Calculated properties

With hybrid DFT (HSE06), we obtain for LiBaF3 (Pm-3m) a volume of 13 Å³ per atom.
Calculations on orthorhombic Ga₂MoTi₃ (Cmmm) with DFT (r2SCAN) yield a volume of 16 Å³ per atom.
Calculations on cubic AcSCl (F4̄3m) with HSE12 yield a volume of 29 Å³ per atom.
Calculations on tetragonal Cu₃AsTe₄ (I4̄2m) with r2SCAN+rVV10 yield a volume of 26 Å³ per atom.